DFT results

TaAuRb2S4 (Fddd) by r2SCAN+rVV10 shifted to the HSE06 gap => static index of refraction (electronic only) 2.22, high-frequency dielectric constant ε∞ 4.94, index of refraction at 589 nm 2.37, static electronic birefringence 0.151, birefringence at 589 nm 0.161, V-number 9.4
C13H12O3 (P21) by r2SCAN+rVV10 shifted to the HSE06 gap => static index of refraction (electronic only) 1.76, high-frequency dielectric constant ε∞ 3.10, index of refraction at 589 nm 1.81, static electronic birefringence 0.301, birefringence at 589 nm 0.355, V-number 19
VNa2Br2Cl2 (Cmmm) by r2SCAN+U+rVV10 shifted to the HSE06 gap => static index of refraction (electronic only) 1.72, high-frequency dielectric constant ε∞ 2.96, index of refraction at 589 nm 1.75, static electronic birefringence 0.035, birefringence at 589 nm 0.041, V-number 40
VPbKBr6 (P-31c) by r2SCAN+U+rVV10 shifted to the HSE06 gap => static index of refraction (electronic only) 1.97, high-frequency dielectric constant ε∞ 3.87, index of refraction at 589 nm 2.14, static electronic birefringence 0.103, birefringence at 589 nm 0.227, optical absorption edge at 1 μm⁻¹ (direct transitions only) 2.26 eV
Nb2SnMg2O8 (C2/c) by r2SCAN shifted to the HSE06 gap => static index of refraction (electronic only) 2.20, high-frequency dielectric constant ε∞ 4.85, index of refraction at 589 nm 2.30, static electronic birefringence 0.137, birefringence at 589 nm 0.164, V-number 16
K3NaN2O6 (P-3m1) by r2SCAN shifted to the HSE06 gap => static index of refraction (electronic only) 1.57, high-frequency dielectric constant ε∞ 2.48, index of refraction at 589 nm 1.62, static electronic birefringence 0.109, birefringence at 589 nm 0.101, V-number 12
AgICl2 (C2/m) by r2SCAN+rVV10 shifted to the HSE06 gap => static index of refraction (electronic only) 2.31, high-frequency dielectric constant ε∞ 5.33, index of refraction at 589 nm 2.56, static electronic birefringence 1.021, birefringence at 589 nm 1.417, optical absorption edge at 1 μm⁻¹ (direct transitions only) 2.17 eV
VRa3O5 (I4/mcm) by r2SCAN+U shifted to the HSE06 gap => static index of refraction (electronic only) 1.94, high-frequency dielectric constant ε∞ 3.77, index of refraction at 589 nm 1.98, static electronic birefringence 0.008, birefringence at 589 nm 0.004, optical absorption edge at 1 μm⁻¹ (direct transitions only) 3.56 eV
TlMgPO4·6H2O (Pmn21) by r2SCAN shifted to the HSE06 gap + spin-orbit coupling => static index of refraction (electronic only) 1.60, high-frequency dielectric constant ε∞ 2.57, index of refraction at 589 nm 1.62, static electronic birefringence 0.007, birefringence at 589 nm 0.007, V-number 48
C13H15NOS2 (P21) by r2SCAN+rVV10 shifted to the HSE06 gap => static index of refraction (electronic only) 1.80, high-frequency dielectric constant ε∞ 3.25, index of refraction at 589 nm 1.85, static electronic birefringence 0.112, birefringence at 589 nm 0.122, V-number 21
Bi2YbCaCs2 (P-4m2) by r2SCAN+rVV10 shifted to the HSE06 gap => static index of refraction (electronic only) 2.46, high-frequency dielectric constant ε∞ 6.05, index of refraction at 589 nm 2.63, static electronic birefringence 0.030, birefringence at 589 nm 0.065, optical absorption edge at 1 μm⁻¹ (direct transitions only) 1.75 eV
UCs2Cl2F4 (C2/m) by r2SCAN+U shifted to the HSE06 gap => static index of refraction (electronic only) 1.56, high-frequency dielectric constant ε∞ 2.43, index of refraction at 589 nm 1.57, static electronic birefringence 0.056, birefringence at 589 nm 0.061, V-number 56